Computed values

| Formula | Symmetry | System | Method | Remark | Result |
|---|---|---|---|---|---|
| Ag4Al3 | R-3m | (11-20) surface, 5.8 Å film | SCAN+rVV10 | doubtful: it includes the strain energy of another functional's geometry | surface energy 1.22 J/m² |
| As₅Te₇I | #8 | electrons as charge carriers | HSE06 + SOC | - | Seebeck coefficient at 600 K (doping 1e+18 per cm³) -504 μV/K; Seebeck coefficient at 600 K (doping 1e+19 per cm³) -365 μV/K; Seebeck coefficient at 600 K (doping 1e+20 per cm³) -180 μV/K; Seebeck coefficient at 600 K (doping 1e+21 per cm³) -49 μV/K |
| CrTl₃Sb₃S₈ | #166 | - | r2SCAN+rVV10 | - | computed band gap with spin-orbit coupling 0.00 eV |
| AuCs₄Br₂Cl | #10 | - | DFT-HSE06 | - | computed band gap 3.95 eV |
| Ni₃MgF₈ | #166 | - | r2SCAN+U+rVV10 | - | mean Bader charge (Mg) 1.79 e; mean Bader charge (Ni) 1.48 e; mean Bader charge (F) -0.78 e |
| Hg5O4Br2 | Ibam | - | r2SCAN shifted to the HSE06 gap | - | computed onset above band gap 0.93 eV; onset of direct absorption at 10 per μm 2.75 eV; direct absorption at 589 nm 1.4 per μm; efficiency of an ideal solar cell 0.5 μm thick by direct absorption 11.9 % |
| Ir₂La₂Ca₃ | #12 | - | DFT-r2SCAN | - | colour CIELAB (L*) 72; colour CIELAB (a*) 1; colour CIELAB (b*) 3; colour CIELAB (C*) 3 |
| Rh₃CaSb₂ | #12 | - | DFT-r2SCAN | - | volume 19.4 Å³ per atom |
| LiTa3O8 | C2/c | Li vacancy, in the growth that favours it most | r2SCAN with HSE06 band edges | further charges may be stable | formation energy with Fermi level at valence band top (charge -1) 3.32 eV |
| Rh₅Ti₂Ge | #55 | - | DFT-r2SCAN | - | electrons per atom (filled shells, Ti 3d) 2.7; band centre from the Fermi level (filled shells, Ti 3d) -2.85 eV; electrons per atom (filled shells, Rh 4d) 8.3; band centre from the Fermi level (filled shells, Rh 4d) -3.00 eV; electrons per atom (filled shells, Ge 4s) 1.3; band centre from the Fermi level (filled shells, Ge 4s) -10.00 eV |
| dysprosium oxysulfate (Dy₂O₂(SO₄)) | #15 | at 600 kelvin | DFT-r2SCAN | - | frequency below which heat is carried (50%) 79 cm-1; frequency below which heat is carried (90%) 471 cm-1 |
| ZnMnLa₂As₂Se₂ | #115 | - | DFT-HSE06 | not the ground state | density of states within about 0.4 eV of the Fermi level 0.417 states/eV per atom; largest spin moment on one atom 4.031 μB |
| Sn₄Rh₂La | #62 | - | DFT-r2SCAN | metallic, and in good metals electrons carry most of the heat | bulk over shear modulus 2.12; longitudinal sound speed 4.27 km/s; transverse sound speed 2.30 km/s; mean sound speed 2.57 km/s; Debye temperature 274 K; minimum lattice thermal conductivity 0.63 W/(m K) |
| SnRh₂As | #14 | - | r2SCAN, from the Fermi surface | - | mean plasma frequency 1.95 eV |
| NaSrZnBi | F-43m | - | PET-MAD-S 1.6 (machine-learned potential) | - | volume 29.9 Å³ per atom |
| LaMgNO | #26 | - | DFT-PBEsol | doubtful | static dielectric constant 16.2 |